DFT results

monoclinic NbWTe4 (Cm)
functional: r2SCAN+rVV10
Fermi-level density of states g(EF) in the presence of SOC: 0.38 per eV per atom

orthorhombic Ba2BiCu4O8 (Cmmm)
functional: r2SCAN meta-GGA
Fermi-level density of states g(EF) in the presence of SOC: 0.14 per eV per atom

tetragonal Ni9Zn2Sb (P4/mmm)
functional: r2SCAN meta-GGA
Fermi-level density of states g(EF) in the presence of SOC: 0.57 per eV per atom

triclinic CuHgH2F8 (P-1)
functional: r2SCAN+rVV10
Fermi-level density of states g(EF) in the presence of SOC: 0.27 per eV per atom

cubic IrSnGe (F-43m)
functional: r2SCAN meta-GGA
Fermi-level density of states g(EF) in the presence of SOC: 0.45 per eV per atom

monoclinic CuAu3GaAl (P2_1/m)
functional: r2SCAN meta-GGA
Fermi-level density of states g(EF) in the presence of SOC: 0.25 per eV per atom

Ta2NbSe2S4 (P3m1)
functional: r2SCAN+rVV10
Fermi-level density of states g(EF) in the presence of SOC: 0.43 per eV per atom

La6Sn2TeSe3 (C2/m)
functional: r2SCAN+rVV10
Fermi-level density of states g(EF) in the presence of SOC: 0.39 per eV per atom

cubic protactinium dioxide (Fm-3m)
functional: r2SCAN meta-GGA
Fermi-level density of states g(EF) in the presence of SOC: 0.87 per eV per atom

rhombohedral FrRu2O8 (R-3m)
functional: r2SCAN meta-GGA
Fermi-level density of states g(EF) in the presence of SOC: 0.66 per eV per atom

monoclinic La6CoAu2 (P2_1/c)
functional: r2SCAN meta-GGA
Fermi-level density of states g(EF) in the presence of SOC: 0.92 per eV per atom